| Formula | Space group | Method | Remark | Result |
|---|---|---|---|---|
| ScBaS$_2$F | P4/mmm | r²SCAN | - | static relative permittivity 23.0 |
| Al$_6$Mn$_6$Ti | Imm2 | r²SCAN | - | ω$_p$ 1.74 eV; Fermi velocity v$_F$ (rms) 2.33 ×10⁵ m/s; interconnect figure of merit ρλ 39.7 ×10⁻¹⁶ Ω m²; lowest free-carrier plasma energy 1.53 eV; maximum plasma frequency 2.05 eV; electrical resistivity times electron mean free path (ρ·λ) for transport along the best axis 30.2 ×10⁻¹⁶ Ω m² |
| Mo$_2$CaO$_7$ | P2$_1$ | r²SCAN | signs depend on the cell's orientation | piezoelectric stress coefficient e$_{14}$ -0.01 C/m²; piezoelectric stress coefficient e$_{16}$ 0.15 C/m²; piezoelectric stress coefficient e$_{21}$ 0.12 C/m²; piezoelectric stress coefficient e$_{22}$ 0.04 C/m²; piezoelectric stress coefficient e$_{23}$ 0.19 C/m²; piezoelectric stress coefficient e$_{25}$ 0.00 C/m² |
| Cs$_3$AcP$_2$O$_8$ | P2$_1$/m | r²SCAN | - | first-neighbor distance r(P–O) 1.53 Å; first-neighbor distance r(Ac–O) 2.50 Å; first-neighbor distance r(Cs–O) 2.99 Å |